Simulation summary

compound, symmetry, system, theory, remark, result
La3Pd2Zn2Si4, Immm, -, r2SCAN, -, Im ε_inter at ħω = 3 eV 14; Im ε_inter at ħω = 5 eV 8.0
La2O4SeSi, "Pbcm, No. 57", "Zr(La), crystallographic site 4d, (x, y, z) = (0.38, 0.54, 0.25)", r2SCAN with HSE06 band edges, -, number of unpaired electrons in the +1 charge state 0.00; number of unpaired electrons in the 0 charge state 1; number of unpaired electrons in the -1 charge state 2; number of unpaired electrons in the -2 charge state 1
Au2Ge, "Cmmm, No. 65", (010) surface plane, r2SCAN, -, electron work function 4.8 eV
BiCu3S4, "I-42m, No. 121", "V(Bi)⁰, 32-atom supercell, referenced to the pure elements", AM05, doubtful: it includes the strain energy of another functional's geometry, E_f 2.8 eV
CGeTaTi, "P-6m2, No. 187", -, r2SCAN, -, D(EF) 0.54 per eV per atom
PtRu2, "P-3m1, No. 164", -, r2SCAN, -, Vzz at the Ru nucleus 1.94 ×10²¹ V/m²; EFG asymmetry parameter η at the Ru site 0.00; size of the Ru NMR quadrupolar coupling CQ 21.6 MHz; highest nuclear quadrupole resonance frequency of ruthenium 6.48 MHz
chalcopyrite BCuS2, -, +1.6% biaxial strain parallel to (100), PBEsol, -, hole effective mass (harmonic mean over directions) 0.630 mₑ; strain energy per atom 3.776 meV atom⁻¹; avg. in-plane stress (+ = tension) 2.819 GPa
Al3F12K2Tl, "R-3m, No. 166", -, r2SCAN + spin-orbit coupling, -, spin splitting ΔEVB 0.00 meV; VB spin-splitting coefficient α 0.00 eV Å; spin-splitting energy ΔE (CB) 0.00 meV; coefficient α of the linear-in-k spin splitting in the conduction band 0.00 eV Å